| Crystal | Symmetry | Case | Functional | Remark | Result |
|---|---|---|---|---|---|
| trigonal InSiTe3 (0001) with a cubic Fe (111) overlayer | - | - | r2SCAN+rVV10 | this method failed a lab check: work of separation | work per unit area to separate the interface into two free surfaces 2.10 J/m2 |
| Ca5V3O13 | P63/m | - | r2SCAN | - | me* 12.00 m_0 |
| Ca2VIr3 | P63/mmc | - | r2SCAN | - | net magnetic moment μ 0.00 μB per atom |
| TaWMo2 | P4/mmm | - | r2SCAN | metallic, and in good metals electrons carry most of the heat | bulk modulus divided by modulus of rigidity 2.21; speed of longitudinal sound waves 5.50 km s⁻¹; transverse sound velocity 2.92 km s⁻¹; Debye velocity 3.26 km s⁻¹; Debye temperature θD 384 K; amorphous limit of the lattice thermal conductivity 0.99 W/m·K |
| Hf2RuPdBi2 | I-42d | interstitial H, in the growth that favours it most | r2SCAN with HSE06 band edges | - | formation energy E_f of the defect with charge +1 for a Fermi level at the top of the valence band 0.73 eV; formation energy E_f of the defect with charge 0 for a Fermi level at the top of the valence band 1.28 eV; formation energy E_f of the defect with charge -1 for a Fermi level at the top of the valence band 2.06 eV |
| CsRb2Hf3Ge3TaO16 | Cm | - | r2SCANh, of the electrons alone, at long wavelengths | - | refractive index 1.575; birefringence Δn 0.013 |
| BaAuN | C2/m | - | r2SCAN+rVV10 | - | mean Bader effective charge QB of Ba 1.39 e; mean Bader effective charge QB of Au -0.70 e; mean Bader effective charge QB of N -0.69 e |
| Pd5Te6 | C2/m | - | r2SCAN | - | shortest Pd–Te bond length 2.66 Å |
| HfPt5Si | P4/mmm | - | r2SCAN | - | elastic modulus c11 338 GPa; elastic modulus c12 215 GPa; elastic modulus c13 170 GPa; elastic modulus c33 387 GPa; elastic modulus c44 86.9 GPa; elastic modulus c66 137 GPa |
| ZnMoO4 | C2/c | - | r2SCAN+rVV10 | - | elastic modulus c46 -3.8 GPa |
| Zr2Sb | P-62m | - | r2SCAN | - | mean Bader effective charge QB of Zr 0.96 e; mean Bader effective charge QB of Sb -1.92 e |
| rocksalt PbTe | Fm-3m | valence-band holes | r2SCAN + SOC | The undoped crystal's own electrons and holes change the coefficient by 10 μV/K or more up to 10¹⁸ per cm³ at 300 K, up to 10¹⁹ at 600 K and up to 10²⁰ at 900 K, and the second set's often at heavier doping and lower temperature too. Those values hang on the gap, and on giving electrons and holes the same relaxation time. r2SCAN usually makes a gap too narrow. HSE06 gives these bands a gap of 0.19 eV | Seebeck coefficient α for a doping density of 1e+18/cm³ at 300 K 241 uV/K; Seebeck coefficient α for a doping density of 1e+19/cm³ at 300 K 149 uV/K; Seebeck coefficient α for a doping density of 1e+20/cm³ at 300 K 143 uV/K; Seebeck coefficient α for a doping density of 1e+21/cm³ at 300 K 51 uV/K |
| Ca6Cu6As3PSb2 | P-6 | - | PBEsol | - | ΔHf -0.73 eV/atom |
| SrMg5Bi4 | P-3m1 | - | r2SCAN + SOC | The undoped crystal's own electrons and holes change the coefficient by 10 μV/K or more up to 10¹⁹ per cm³ at 300 K, up to 10²⁰ at 600 K and up to 10²⁰ at 900 K, and the second set's often at heavier doping and lower temperature too. Those values, of which some even have their sign reversed, hang on the gap, and on giving electrons and holes the same relaxation time. r2SCAN usually makes a gap too narrow. HSE06 gives these bands no gap | intrinsic σ/τ at 300 K 0.52 ×10¹⁸ per Ω m s; intrinsic σ/τ at 600 K 2.7 ×10¹⁸ per Ω m s; intrinsic σ/τ at 900 K 5.9 ×10¹⁸ per Ω m s |
| Sr2Rh4ZnGa3 | P-4m2 | - | r2SCAN | - | unscreened Drude plasma energy 3.48 eV; minimum Drude plasma frequency over polarization directions 2.80 eV; energy of the lowest-lying plasmon 12.48 eV; −ε1/ε2 at 633 nm 0.30; solar absorptance of an opaque sample 39 %; visible light transmittance of a 10 nm film 28 % |
| WMo(0 0 1) surface | Cmmm | - | r2SCAN | - | γ_surf 3.27 J/m2 |